r2SCAN, for the best-conducting or the mean polarisation run on tetragonal CdHg5Mg2Li2 in P4/mmm finished: first plasmon energy E_p (best-conducting or mean polarisation) = 7.62 eV
HSE06@PBE run on GeSi3 in P3m1, -0.5% uniaxial strain along [0001] finished: calculated energy gap = 0.91 eV
r2SCAN run on tetragonal IrRhP in P4_2/mmc finished: magnetization M = 0.00 μ_B/atom
r2SCAN run on cubic FeMoTi2 in Fm-3m finished: cell volume per atom = 14.6 Å^3/atom
HSE06, of the electrons alone, at long wavelengths run on cubic perovskite ZrBaO3 finished: refractive index = 2.061, birefringence magnitude = 0.000
PBE run on rhombohedral Nb8Sb in R-3 finished: G-modulus = 46 GPa, E-modulus = 127 GPa
PBEsol run on rhombohedral HfTiCN (11-20) in R-3m, film thickness 6.3 Å finished: density of states within about 0.2 eV of the Fermi energy = 0.460 states/eV per atom
vdW-DF-cx run on tetragonal AuAg3Br4 in P-42m finished: ΔE_f = -0.13 eV per atom